Calculated properties

r²SCAN run on GaNiO3 in P63/mmc, #194, -0.5% biaxial strain parallel to (11-20) finished: lowest optical phonon frequency at Γ (imaginary shown as negative) = 70.61 cm⁻¹
PBE0 run on α-quartz GeO2 in P3121, #152, aluminum-for-germanium substitution adjacent to a hafnium-for-germanium substitution (Al_Ge–Hf_Ge) (remark: the host may rearrange around Al_Ge–Hf_Ge(+1)) finished: E(+/0) - E_VBM = 0.86 eV
r²SCAN run on MnPd9Te2 in P4/mmm, #123 finished: electric field gradient (EFG) V_zz at manganese nuclei = 0.86 ×10²¹ V/m², quadrupole asymmetry parameter for manganese = 0.00, magnitude of the Mn quadrupole coupling constant = 6.85 MHz, highest Mn NQR frequency = 2.05 MHz, electric field gradient (EFG) V_zz at tellurium nuclei = 6.36 ×10²¹ V/m², quadrupole asymmetry parameter for tellurium = 0.00
HSE run on monoclinic Ag2CO3, uniaxially strained by +1% along [001] finished: longest Ag bond length in the first coordination shell = 2.464 Å
r2SCAN+U run on LiMnV(PO4)2F2 in P1 finished: shortest P–O bond length = 1.52 Å, shortest V–O bond length = 1.80 Å, shortest V–F bond length = 1.84 Å, shortest Li–F bond length = 1.86 Å, shortest Mn–O bond length = 1.90 Å
r2SCAN+U run on Tl2Cu3(SeO3)6 in P-1 finished: hull distance = 0.0 meV/atom, density = 5.39 g/cc, DFT+SOC formation energy = -0.893 eV atom⁻¹
r2SCAN+rVV10 shifted to the HSE06 gap run on Br8MgRb3Tl3 in R-3m, #166 finished: RI (long-wavelength limit) = 1.80, high-frequency dielectric constant = 3.26, index of refraction n for 589 nm light = 1.85, birefringence Δn at long wavelengths = 0.027, birefringence at 589 nm = 0.033, Abbe number (ν_d) = 23
r²SCAN run on Na2Ba4Mo2O11 in Amm2 finished: shortest Mo–O bond length = 1.79 Å, shortest Na–O bond length = 2.22 Å, shortest Ba–O bond length = 2.67 Å
r²SCAN run on Sc2Mn2Zn15 in R-3m finished: magnitude of the Mn quadrupole coupling constant = 3.38 MHz, highest Mn NQR frequency = 1.01 MHz
r2SCAN+U shifted to the HSE06 gap run on AlAu2NiO6 in C2/c, #15 finished: computed absorption threshold measured from the band-gap energy = 0.04 eV, direct absorption onset at α = 10 μm⁻¹ = 2.59 eV, direct-transition absorption coefficient α(589 nm) = 0.00 per μm, limiting efficiency of a 0.5-micrometre-thick solar cell based on the direct absorption spectrum = 15.3 %
TM run on Na3NbSe2Te2 in Fmm2, #42 finished: computed E_g = 0.92 eV
r2SCAN with HSE06's shift run on melt-quenched amorphous Ge23Sb18Se11Te48 (remark: a learned potential made the glass) finished: real part of the refractive index at 1550 nm = 4.356